lithium metavanadate (LiVO3) in #64
functional: PBEsol, harmonic
upper bound over lower bound of the lowest phononic bandgap from DFT-PBEsol (taken as 1 without a gap): 1.04
PBEsol zero-point energy: 75.1 meV/atom
vibrational contribution to the entropy at T = 298 K from DFT-PBEsol: 93.5 J/(mol K)

AlB2-type titanium diboride (TiB2) in #191
functional: PBEsol
isotropically averaged linear thermal expansion coefficient (TEC) at room temperature: 4.627 ppm/°C
mean Gruneisen parameter ⟨γ⟩ (300 K): 1.274
heat capacity at room temperature under constant pressure: 43.65 J/(mol K)
S_298.15: 26.913 J/(mol K)
experiment: linear thermal expansion coefficient 7.8 10⁻⁶/K (mean coefficient), heat capacity 10.58 cal/(mol K) (298 K), standard entropy 28.5 J/(mol K) (hexagonal, 298 K)

TaPdPt2 in I4/mmm, temperature: 1000
functional: PET-OMAD, anharmonic (SCPH), on a structure that the potential relaxed and DFT didn't
vibrational entropy at 1000 K by SCPH in a learned potential: 267.2 J/(mol K)
SCPH stabilisation temperature with a machine-learned force field: 0.0 K

lutetium tetraboride (LuB4) in #127
functional: PBEsol, quasi-harmonic to first order, at constant pressure, with the electrons' part, if any
isobaric heat capacity C_p at room temperature (PBEsol): 73.5 J/(mol K)

Ga3ScO3N2 in #194, temperature: 300
functional: PET-MAD, anharmonic (SCPH), at 300 K, on a structure that the potential relaxed and DFT didn't
volume at room temperature from SCPH with a machine-learned potential: 11.37 Å^3/atom
vibrational entropy at 300 K by SCPH in a learned potential: 152.1 J/(mol K)

ZnCdSSe in #156
functional: PBEsol
S_298.15: 146.00 J/(mol K)

Hf3TaC4 in Pm-3m
functional: PET-OMAD-S (machine-learned potential)
isotropically averaged linear thermal expansion coefficient (TEC) at room temperature: 5.934 ppm/°C
mean Gruneisen parameter ⟨γ⟩ (300 K): 1.712
heat capacity at room temperature under constant pressure: 152.00 J/(mol K)
S_298.15: 161.76 J/(mol K)

zinc-blende ZnS in #216
functional: PBEsol
isotropically averaged linear thermal expansion coefficient (TEC) at room temperature: 6.681 ppm/°C
mean Gruneisen parameter ⟨γ⟩ (300 K): 0.815
heat capacity at room temperature under constant pressure: 45.18 J/(mol K)
S_298.15: 58.62 J/(mol K)
experiment: linear thermal expansion coefficient 6.7 10⁻⁶/K (sphalerite, 313 K), Grüneisen parameter -0.14 (zincblende, low-temperature limit, from thermal expansion), heat capacity 46.8 J/(mol K) (sphalerite, 298 K), standard entropy 58 J/(mol K) (zinc blende, 298 K)

rock-salt hafnium mononitride (HfN) in #225
functional: PBEsol
isotropically averaged linear thermal expansion coefficient (TEC) at room temperature: 6.040 ppm/°C
mean Gruneisen parameter ⟨γ⟩ (300 K): 1.832
heat capacity at room temperature under constant pressure: 40.00 J/(mol K)
S_298.15: 44.10 J/(mol K)
experiment: linear thermal expansion coefficient 6.9 10⁻⁶/K (fcc), heat capacity 39.4 J/(mol K) (298.15 K), standard entropy 45.66 J/(mol K) (298 K)

RuCo3As12 in #148
functional: a learned potential, quasi-harmonic to first order, at constant pressure, on a structure that the potential relaxed and DFT didn't
MLIP-predicted specific heat at constant pressure at room temperature: 368 J/(mol K)

MgTi3N4 in R-3m
functional: PBEsol, quasi-harmonic to first order, at constant pressure
isobaric heat capacity C_p at room temperature (PBEsol): 150.4 J/(mol K)

Sn3Ca in #221
functional: PBEsol, quasi-harmonic to first order, at constant pressure, with the electrons' part, if any
isobaric heat capacity C_p at room temperature (PBEsol): 102.4 J/(mol K)